r²SCAN predicts that CoSb2 with 5/16 substitution of Sb atoms by Al (remark: it fails the test of stability) has a (V_compound − V_elements)/V_elements of -10.9 %, a formation enthalpy of 0.00847 eV/atom and an energy relative to the lowest-energy decomposition products of 0.31 eV/atom.
r²SCAN predicts that the Ag3Sn intermetallic has a (V_compound − V_elements)/V_elements of -5.20 %, a formation enthalpy of -5.16 kJ/mol and an energy relative to the lowest-energy decomposition products of -5.2 kJ/mol.
r²SCAN predicts that Ni3Sn4 with Ag on 3 of 9 Ni sites has a (V_compound − V_elements)/V_elements of -7.80 %, a formation enthalpy of -0.135 eV/atom and an energy relative to the lowest-energy decomposition products of 0.031 eV/atom.
r²SCAN predicts that Au5Sn with Zn on 4 of 20 Au sites (remark: it fails the test of stability) has a (V_compound − V_elements)/V_elements of 0.596 %, a formation enthalpy of -0.1018 eV/atom and an energy relative to the lowest-energy decomposition products of 0.063 eV/atom.
r²SCAN gives Au5Sn with 2/4 substitution of Sn atoms by Ga a (V_compound − V_elements)/V_elements of -3.40 %, a formation enthalpy of -0.0316 eV/atom and an energy relative to the lowest-energy decomposition products of 0.037 eV/atom.
r²SCAN predicts that Pd3Sn alloyed with Ni at 7 of 15 Pd positions and Zn at 2 of 5 Sn positions (remark: it fails the test of stability) has a (V_compound − V_elements)/V_elements of -8.84 %, a formation enthalpy of -0.276 eV/atom and an energy relative to the lowest-energy decomposition products of 0.10 eV/atom.
r²SCAN predicts that CuGa2 alloyed with Ni at 1 of 7 Cu positions and Al at 3 of 14 Ga positions has a (V_compound − V_elements)/V_elements of -6.65 %, a formation enthalpy of -0.132 eV/atom and an energy relative to the lowest-energy decomposition products of 0.029 eV/atom.
r²SCAN gives the CoSn3 intermetallic a (V_compound − V_elements)/V_elements of -11.6 %, a formation enthalpy of -1.168 kJ/mol, an energy relative to the lowest-energy decomposition products of 1.16 kJ/mol, a Young's modulus E of 124 GPa, a modulus of hydrostatic compression of 78 GPa and a shear modulus of 50 GPa.